DFT results

Within r²SCAN, Mg2Pd2Ga (C2/c) is found to have an E above hull of 38 meV/atom, a crystal binding energy relative to isolated atoms of 3.50 eV per atom, a density of states at the Fermi energy of 0.31 per eV per atom, a bare Sommerfeld coefficient of 3.65 mJ/(mol K²) and a density ρ of 6.38 g/cm^3.
Within r²SCAN, YScZnAl (F-43m) is found to have an E above hull of 24 meV/atom, a crystal binding energy relative to isolated atoms of 3.72 eV per atom, a density of states at the Fermi energy of 0.58 per eV per atom, a bare Sommerfeld coefficient of 5.48 mJ/(mol K²) and a density ρ of 4.47 g/cm^3.
La4CoAg2 (C2/m) was studied in r²SCAN, where its E above hull equals 63 meV/atom, its crystal binding energy relative to isolated atoms equals 3.86 eV per atom, its density of states at the Fermi energy equals 0.74 per eV per atom, its bare Sommerfeld coefficient equals 12.11 mJ/(mol K²) and its density ρ equals 6.81 g/cm^3.
Sc3Ni8Ga (R3m) was studied in r²SCAN, where its E above hull equals 17 meV/atom, its crystal binding energy relative to isolated atoms equals 4.80 eV per atom, its density of states at the Fermi energy equals 0.84 per eV per atom, its bare Sommerfeld coefficient equals 23.8 mJ/(mol K²) and its density ρ equals 7.18 g/cm^3.
Y4N3 (R-3m) was studied in r2SCAN+rVV10, where its E above hull equals 20 meV/atom, its crystal binding energy relative to isolated atoms equals 6.26 eV per atom, its density of states at the Fermi energy equals 0.22 per eV per atom, its bare Sommerfeld coefficient equals 3.64 mJ/(mol K²) and its density ρ equals 5.48 g/cm^3.
Th3Ga2 (P4/mbm) was studied in r²SCAN, where its E above hull equals 29 meV/atom, its crystal binding energy relative to isolated atoms equals 5.16 eV per atom, its density of states at the Fermi energy equals 1.01 per eV per atom, its bare Sommerfeld coefficient equals 11.85 mJ/(mol K²), its density ρ equals 10.2 g/cm^3 and its spin-orbit-corrected formation energy per atom equals -0.471 eV per atom.
Zr2GaSi (P2_1/m) was studied in r²SCAN, where its E above hull equals 0.0 meV/atom, its crystal binding energy relative to isolated atoms equals 5.61 eV per atom, its density of states at the Fermi energy equals 0.40 per eV per atom, its bare Sommerfeld coefficient equals 3.76 mJ/(mol K²) and its density ρ equals 6.31 g/cm^3.
Within r²SCAN, Ta2RhAu (Pmmm) is found to have an E above hull of 60 meV/atom, a crystal binding energy relative to isolated atoms of 6.48 eV per atom, a density of states at the Fermi energy of 0.63 per eV per atom, a bare Sommerfeld coefficient of 5.88 mJ/(mol K²), a density ρ of 16.81 g/cm^3 and a spin-orbit-corrected formation energy per atom of -0.310 eV per atom.
Y6CuS4 (Cmcm) was studied in r²SCAN, where its E above hull equals 0.0 meV/atom, its crystal binding energy relative to isolated atoms equals 5.39 eV per atom, its density of states at the Fermi energy equals 0.50 per eV per atom, its bare Sommerfeld coefficient equals 13.1 mJ/(mol K²) and its density ρ equals 4.81 g/cm^3.
Within r²SCAN, Y2Ir2In3 (C2/m) is found to have an E above hull of 17 meV/atom, a crystal binding energy relative to isolated atoms of 4.95 eV per atom, a density of states at the Fermi energy of 0.46 per eV per atom, a bare Sommerfeld coefficient of 7.49 mJ/(mol K²), a density ρ of 9.91 g/cm^3 and a spin-orbit-corrected formation energy per atom of -0.704 eV per atom.
Within r²SCAN, SrRhGe (P213) is found to have an E above hull of 49 meV/atom, a crystal binding energy relative to isolated atoms of 4.41 eV per atom, a density of states at the Fermi energy of 0.80 per eV per atom, a bare Sommerfeld coefficient of 5.67 mJ/(mol K²) and a density ρ of 6.12 g/cm^3.
Within r²SCAN, TaVPt2 (P4/mmm) is found to have an E above hull of 19 meV/atom, a crystal binding energy relative to isolated atoms of 6.67 eV per atom, a density of states at the Fermi energy of 0.68 per eV per atom, a bare Sommerfeld coefficient of 6.40 mJ/(mol K²), a density ρ of 17.02 g/cm^3 and a spin-orbit-corrected formation energy per atom of -0.668 eV per atom.